With DFT (PBEsol), we obtain for cubic double perovskite strontium aluminum tantalate (uniaxially strained by -2.4% along [001]) a total energy per atom referenced to zero strain of 6.303 meV atom⁻¹ and a uniaxial stress (tension positive) of -7.244 GPa.

With rev-vdW-DF2, we obtain for trigonal STeW (P3̄m1) ((0001) in-plane biaxial strain of +2.4%) a total energy per atom referenced to zero strain of 14.62 meV atom⁻¹ and a mean in-plane stress (negative in compression) of 4.588 GPa.

With DFT (PBEsol), we obtain for monoclinic zirconium molybdate (C2/c) (uniaxially strained by -1.6% along [010]) a total energy per atom referenced to zero strain of 0.554 meV atom⁻¹ and a uniaxial stress (tension positive) of -0.862 GPa.

With DFT-LDA, we obtain for trigonal CN₂O₂Y₂ (P3̄m1) ([112̄0]–[11̄00] shear strain: +6.75%) a total energy per atom referenced to zero strain of 9.856 meV atom⁻¹ and a shear stress τ of 3.515 GPa.

Calculations on SrAl4O7 (C2/c) (+2% uniaxial strain along [010]) with DFT (PBEsol) yield a total energy per atom referenced to zero strain of 2.535 meV atom⁻¹ and a uniaxial stress (tension positive) of 3.152 GPa.

With r2SCAN+D3(BJ), we obtain for rhombohedral SeTe₂ (R3m) ((0001) in-plane biaxial strain of +1.2%) a total energy per atom referenced to zero strain of 2.048 meV atom⁻¹ and a mean in-plane stress (negative in compression) of 0.890 GPa.

Calculations on rhombohedral Cd₂Fe₃Si (R3̄m) (+2.4% biaxial strain parallel to (0001), zero out-of-plane strain) with mBEEF (remark: doubtful) yield a total energy per atom referenced to zero strain of 10.92 meV atom⁻¹.

Calculations on tetragonal Br₅ClCs₂Li₄ (I4̄2m) ([100]–[001] shear strain: +1.2%) with PET-MAD-S 1.6 (machine-learned potential) yield a total energy per atom referenced to zero strain of 0.175 meV atom⁻¹ and a shear stress τ of 0.157 GPa.